Simulation summary

With r2SCAN+rVV10, we obtain for Ag8BaS5 (space group P2_1/m) (remark: with most of the surface rearranged) an elongation of the equilibrium shape of 1.07, a flatness of the equilibrium shape of 1.02, a share of the equilibrium shape on its main form of face of 28 %, a mean surface energy of the equilibrium shape of 0.61 J/m², a formation energy of a 5 nm particle of -0.371 eV per atom and a sphericity of the equilibrium shape of 0.94.